At the MACE-MPA-0 (machine-learned potential) level, SnNbZr2Te8 (space group P2/m, monoclinic) (remark: doubtful: it relaxed to a cell whose proportions differ from the given one's by over 8%) shows a unit cell volume of 399.7 Å³ and a number of atoms in the cell of 12. At the PBE+D3 level, Tl3VS4 (space group I-43m) shows a unit cell volume of 421.8 Å³, a number of formula units Z of 2 and a volume per atom of 26.36 Å³. According to PBEsol, molybdenum monoboride (MoB) (space group I41/amd, tetragonal) has a unit cell volume (16 atoms) of 162.8 Å³ and a volume per atom of 10.18 Å³. At the PBE level, HfSiC2 (space group P63mc, hexagonal) shows a unit cell volume of 106.7 Å³ and a number of atoms in the cell of 8. According to PBE, TaHfSi8C10 (space group Cm, monoclinic) has a unit cell volume of 453.8 Å³, a number of formula units Z of 2 and a volume per atom of 11.34 Å³. According to CHGNet 0.3.0 (machine-learned potential), rock-salt lead monotelluride (space group Fm-3m, cubic) has a unit cell volume (Z = 4) of 284.2 Å³ and a volume per atom of 35.52 Å³. At the r²SCAN level, Mn4WS8 (space group Cm) shows a unit cell volume (Z = 2) of 515.8 Å³. At the PBEsol level, HfGe2SiO8 (space group Cmmm, orthorhombic) shows a unit cell volume of 234.0 Å³ and a number of atoms in the cell of 24.